## BiSe2 in C2/m, #12
GW (G0W0@r²SCAN) results
calculated VBM–CBM gap: 0.82 eV

## SrGeO3 in P-1, #2
r²SCAN results
B/G: 2.71
longitudinal sound velocity: 4.85 km/s
S-wave velocity V_S: 2.41 km/s
average sound speed v_avg: 2.71 km/s
Debye characteristic temperature: 326 K
κ_ph,min: 0.88 W/mK

## Ag5AsSe4 in P1
r²SCAN+rVV10 results
splitting of the top two valence bands: 0.37 eV

## PdIn6Ga2O8 in Fm-3m, #225, at T = 300 K
r²SCAN results
3rd-order/2nd-order force ratio in percent for thermal displacements with classical statistics: 16
four-phonon scattering as a percentage of all scattering of heat-carrying phonons: 6
tunnelling contribution as a percentage of thermal conductivity: 4

## ZrRuSi contact on SiGe (110)
r²SCAN with HSE06 band edges results
remark: this method failed its lab check
n-type barrier height: 0.59 eV
p-type barrier height: 0.44 eV

## ScCoZn in Imma, #74, ε_biax = +2% in the (100) plane, all other strains zero
r²SCAN results
near-Fermi-level density of states (DOS, window half-width ≈ 0.2 eV): 0.647 states/eV per atom
ΔE vs. the undeformed cell: 9.788 meV atom⁻¹
mean in-plane stress (negative in compression): 5.455 GPa

## La2NbIr3Ge4 in P-4m2, #115
r²SCAN results
Im ε_inter at ħω = 0.5 eV: 54
Im ε_inter at ħω = 0.75 eV: 36
Im ε_inter at ħω = 1 eV: 25
Im ε_inter at ħω = 1.25 eV: 24
Im ε_inter at ħω = 1.5 eV: 24
Im ε_inter at ħω = 2 eV: 15

## MnAu4 in I4/mmm, #139
r²SCAN results
average Bader charge of Mn: 1.01 e
average Bader charge of Au: -0.25 e

## Zn3BeSe4 in I-42m, #121, zinc interstitial (Zn_i)
HSE06 results
(+2/+1) CTL above the VBM: 2.10 eV
(+2/+1) CTL below the CBM: 0.88 eV
(+1/0) CTL above the VBM: 2.16 eV
(+1/0) CTL below the CBM: 0.81 eV

## ordered Cd0.2Mg0.6Zn0.2S0.4Te0.6 in Cm, #8, -0.8% equibiaxial strain in (001)
r²SCAN results
static relative permittivity: 8.6

## NpTa2N5 in Cmcm
r²SCAN results
minimum tantalum–nitrogen bond distance d_min: 1.95 Å
minimum neptunium–nitrogen bond distance d_min: 2.13 Å

## PtSn5Se4 in I4/mmm, #139
r²SCAN+rVV10 results
real part of the dielectric function at 633 nm: -1.9
absorptive part ε_2 of the complex permittivity for 633 nm light: 32

## LaYAg4 in Cmmm, #65
r²SCAN results
average Bader charge of La: 1.42 e
average Bader charge of Y: 1.66 e
average Bader charge of Ag: -0.77 e

## Ra2Te3 in P-1, #2
r²SCAN+rVV10 results
radium electric field gradient (V_zz): 14.1 ×10²¹ V/m²
quadrupole asymmetry parameter for radium: 0.06

## Cs2PtBr4Cl2 in I4/mmm, #139
r²SCAN+rVV10 shifted to the HSE06 gap results
calculated E_onset − E_g: 0.80 eV
photon energy hν at the 10 per micron onset of direct absorption: 3.17 eV
α_direct at λ = 589 nm: 0.00 per μm
photovoltaic efficiency limit of a 0.5 μm film from direct optical transitions: 4.5 %

## ordered ZnTe0.5S0.5 in I-42d, #122
HSEsol results
net spin moment: 0.00 μ_B/atom